| crystal | space group | system | theory | remark | midgap formation energy [eV] |
|---|---|---|---|---|---|
| Ba$_2$CaAl$_2$As$_4$ | C2/m | $\mathrm{H_{i}}$ defect, in the growth limit that most favours this defect | r²SCAN+rVV10 with HSE06 band edges | - | 1.10 |
| scheelite-type BaWO$_4$ | I4$_1$/a | $\mathrm{O_{i}}$ defect, in the growth limit that most favours this defect | r²SCAN with HSE06 band edges | - | 2.04 |
| LiAg$_2$PS$_4$ | I$\bar{4}$2m | $\mathrm{Li_{Ag}}$ defect, in the growth limit that most favours this defect | r²SCAN with HSE06 band edges | - | 0.01 |
| CaSe$_2$O$_5$ | Pbca | $\mathrm{V_{O}}$ defect, Wyckoff position 8c at (0.24, 0.13, 0.77), growth conditions giving the defect its lowest formation energy | r²SCAN with HSE06 band edges | further charges may be stable | 1.08 |
| KCdSb | P4/nmm | $\mathrm{Tm_{Cd}}$ defect, in the growth limit that most favours this defect | r²SCAN+rVV10 with HSE06 band edges | further charges may be stable | 0.09 |
| Cu$_2$Al$_2$Se$_3$S | C2 | vanadium-for-copper substitution, in the growth limit that most favours this defect | r²SCAN with HSE06 band edges | - | 1.59 |
| double perovskite Sr$_2$NdTaO$_6$ | - | $\mathrm{Ta_{Nd}}$ defect, in the growth limit that most favours this defect | r²SCAN with HSE06 band edges | - | -2.23 |
| LaBiO4 | C2/c | Mg on La's site, in equilibrium with the phases into which the crystal would decompose | r²SCAN with HSE06 band edges | further charges may be stable | 2.32 |
| Te$_2$SO$_7$ | Pmn2$_1$ | $\mathrm{C_{O}}$ defect, 2a site at x = 0, y = 0.36, z = 0.22, growth conditions giving the lowest defect formation energy | r²SCAN+rVV10 with HSE06 band edges | The perfect crystal gains by a distortion that a defect or a carrier set off in another calculation, so it is probably unstable at 0 K, and these numbers are for the undistorted form | 4.32 |
| ordered Mg$_{0.2}$Cd$_{0.8}$Te | I$\bar{4}$m2 | $\mathrm{Cd_{Te}}$ defect, Wyckoff position 2c at (0, 0.5, 0.25), growth conditions giving the defect its lowest formation energy | r²SCAN+rVV10 with HSE06 band edges | further charges may be stable | 2.11 |
| wurtzite BeSe | P63mc | interstitial H, in the growth that favours it most | r²SCAN with HSE06 band edges | - | 2.12 |
| SrAgP | P6$_3$/mmc | $\mathrm{Si_{P}}$ defect, in the growth limit that most favours this defect | r²SCAN with HSE06 band edges | - | -0.05 |